DFT-HSE06 gives Ga15 La8 O36 Sb1 (Cm, no. 8) a theoretical bandgap of 2.69 eV.